Simulation summary

Q: What does r²SCAN+rVV10 give for TiSeO3F2 (P21/c)?
A: The energy offset between the first and second valence bands is 0.00 eV.

Task: estimate the r²SCAN+rVV10 result for C$_{24}$H$_{16}$O$_{4}$ (C2).
Answer: energy offset between the first and second valence bands 0.09 eV

Q: What does r2SCAN meta-GGA give for Li$_{4}$Hf$_{3}$S$_{8}$ (R$\bar{3}$m)?
A: The energy offset between the first and second valence bands is 0.00 eV.

Task: estimate the r2SCAN meta-GGA result for YCuOS (P4/nmm).
Answer: energy offset between the first and second valence bands 0.00 eV